With LDA, we obtain for cubic Zn₂Sc in Fd-3m (remark: doubtful: it includes the strain energy of another functional's geometry) a ΔE (vs. P6/mmm phase) of 18.49 meV/atom.